* Hg2CdS3 (Cc): r²SCAN + spin-orbit coupling (remark: The undoped crystal's own electrons and holes change the coefficient by 10 μV/K or more up to 10¹⁹ per cm³ at 600 K and up to 10¹⁹ at 900 K, and the second set's often at heavier doping and lower temperature too. Those values, of which some even have their sign reversed, hang on the gap, and on giving electrons and holes the same relaxation time. r2SCAN usually makes a gap too narrow. HSE06 gives these bands a gap of 0.94 eV) Seebeck coefficient α at 300 K without doping -459 uV/K, Seebeck coefficient α at 600 K without doping -206 uV/K, Seebeck coefficient α at 900 K without doping -132 uV/K
* ordered Sr₀.₅Ca₀.₅S (#123), biaxial ε_∥ = +1.5%, (001) plane: WC calculated direct band gap 2.285 eV
* Mn₂Am₃Sb₃O₁₄ (#166): HSE06 calculated minimum vertical gap between the valence and conduction bands 2.23 eV
* Ag₂GaAlO₄ (#164): r²SCAN shifted to the HSE06 gap n(0) 2.21, high-frequency dielectric constant ε_∞ 4.86, index of refraction n for 589 nm light 2.29, birefringence in the long-wavelength limit 0.082, 589 nm birefringence 0.109, direct optical absorption onset E_onset at 1 μm⁻¹ 4.34 eV
* FeIn₂Te₃Se (#1): r²SCAN+rVV10 elastic constant C45 0.2 GPa, elastic constant C46 0.0 GPa, elastic constant C56 0.1 GPa
* HfBeB (#187): r2SCAN electric field gradient V_zz at Hf 2.80 ×10²¹ V/m², η of the EFG at Hf 0.00, absolute value of the nuclear quadrupole coupling constant of hafnium 228 MHz, highest NQR transition frequency for Hf 48.9 MHz, electric field gradient V_zz at Be 0.20 ×10²¹ V/m², η of the EFG at Be 0.00
* Ba₃Mn₄Hg₂As₄ (#139): r2SCAN average volume per atom 25.2 Å^3/atom
* Ni (001)/K-terminated KMgF₃ (001): r²SCAN+rVV10 with HSE06 band edges n-type Schottky barrier height 5.53 eV
* TiSi on a Si (001) substrate, with segregated Be: r2SCAN interface energy per unit area 1.52 J/m^2
* BaCa₂LaRh (#123): r2SCAN resistivity × MFP, worst axis 29.6 ×10⁻¹⁶ Ω m², spin polarisation of the current -25 %
* Ba₅(BO₃)₃(CN) (#20): r2SCAN modulus of elasticity in shear 22 GPa, Young's modulus E 60 GPa
* Sb₃Al₂P₃As₂ (#44): PBEsol average volume per atom 25.6 Å^3/atom
* Eu₂Ir₂O₇ (#227): r2SCAN unsigned on-site spin magnetic moment (Eu, w/ SOC) 6.04 μ_B, net spin moment with SOC 12.92 μB per formula unit
* Fm3̄m MgO (100) covered by I4/mmm Gd₂BiO₂ (103): r²SCAN+rVV10 (remark: this method failed a lab check: work of separation) work of separation (WoS) 0.803 J/m^2
* rock-salt ScP (#225): r2SCAN λ_ep 0.11, share of the total EPC constant due to the three lowest-frequency phonon branches 18 %, superconducting transition temperature 0.00 K, anisotropic superconducting transition temperature 0.00 K, renormalized Sommerfeld coefficient γ_0(1 + λ_ep) 0.53 mJ/(K² mol of formula units), spin-summed density of states at the Fermi energy 0.10 per eV per atom
* (100) Pd₆ZnSi surface (#139), thickness t = 8.1 Å: r2SCAN surface energy 1.43 J/m^2
* Mn(N₂H₄)(SO₄) (#56): the RPA on the spins' coupling (on r²SCAN+U's orbitals) (remark: too small to rank the orders) FM stabilisation energy in the random-phase approximation (RPA) -3 meV per magnetic atom
* CsInP (C2/m): r²SCAN+rVV10 electric field gradient V_zz at Cs 7.23 ×10²¹ V/m², η of the EFG at Cs 0.45, absolute value of the nuclear quadrupole coupling constant of cesium 0.599 MHz, highest NQR transition frequency for Cs 0.126 MHz, electric field gradient V_zz at In 4.76 ×10²¹ V/m², η of the EFG at In 1
* AlF₃ (#204), conduction electrons: HSE06 + spin-orbit coupling Seebeck coefficient S at T = 300 K and doping concentration 1e+18 cm⁻³ -417 uV/K, Seebeck coefficient S at T = 300 K and doping concentration 1e+19 cm⁻³ -225 uV/K, Seebeck coefficient S at T = 300 K and doping concentration 1e+20 cm⁻³ -74 uV/K
* Ca₄Mg₃FeSi₈O₂₄ (#1): r²SCAN+U elastic constant C45 1.4 GPa, elastic constant C46 -0.6 GPa, elastic constant C56 4.7 GPa
* CsHg₂InSe₄ (#23), Au replacing Hg, 1 out of 8: PBEsol a-axis length 6.826 Å, b-axis lattice constant 8.373 Å, lattice parameter c 9.145 Å, average nearest-neighbor distance at the 2-coordinate dopant site 2.401 Å, ΔV/V (per-atom volumes) -0.824 %
* columbite MgNb₂O₆, Nb on the Mg site: DD-RSH-CAM trap level E_t − E_v (-1/0) 5.11 eV, trap depth E_c − E_t (-1/0) 1.42 eV, trap level E_t − E_v (-2/-1) 5.20 eV, trap depth E_c − E_t (-2/-1) 1.34 eV, trap level E_t − E_v (-3/-2) 5.32 eV, trap depth E_c − E_t (-3/-2) 1.21 eV
* La₂Pt₂Al (#15): r2SCAN elastic constant C46 1.8 GPa
* MnUO₄ (#74), evaluated at temperature T = 600 K: r²SCAN+U third-order force as a percentage of the second-order force for classical thermal displacements 20, four-phonon scattering as a percentage of all scattering of heat-carrying phonons 12, Wigner coherence term as a percentage of total κ_L 16
* Ga₅N₂As₂Sb (#160): r2SCAN lowest zone-centre optic mode frequency (negative when imaginary) 39.12 cm-1
* EuRh2Ge2 (I4/mmm): r2SCAN volume dependence of the magnetic moment, ∂ln m/∂ln V 0.02, bulk modulus of elasticity 105 GPa
* RbTlFeCl5 (C2/c): r²SCAN+U+rVV10 electric field gradient V_zz at Fe 2.89 ×10²¹ V/m², η of the EFG at Fe 0.64
* ZrTiMn₂Co₂ (#44), 1:1 superlattice: WC (remark: doubtful: it includes the strain energy of another functional's geometry) heat of formation -0.29 eV per atom
* InGeTe₃ (#162): r²SCAN+rVV10 √⟨u_c²⟩ of In at 298 K 0.173 Å, rms vibrational amplitude of indium in a direction perpendicular to c at 298 K 0.121 Å, √⟨u_c²⟩ of Ge at 298 K 0.144 Å, rms vibrational amplitude of germanium in a direction perpendicular to c at 298 K 0.103 Å, √⟨u_c²⟩ of Te at 298 K 0.141 Å, rms vibrational amplitude of tellurium in a direction perpendicular to c at 298 K 0.116 Å
* NaAgHgCl₄ (#74): r²SCAN+rVV10 electric field gradient V_zz at Na -0.21 ×10²¹ V/m², η of the EFG at Na 0.85, absolute value of the nuclear quadrupole coupling constant of sodium 0.534 MHz, highest NQR transition frequency for Na 0.298 MHz, electric field gradient V_zz at Ag -6.63 ×10²¹ V/m²
* Ca₄SeSF₄ (#12): r²SCAN+D3(BJ)-ATM (remark: doubtful: it includes the strain energy of another functional's geometry) Ca₂SF₂–Ca₂SeF₂ mixing energy (P3̄m1 endmembers as reference) 4.110 meV atom⁻¹
* alpha-RuI₃ (#148): vdW-DF-cx average volume per atom 31.2 Å^3/atom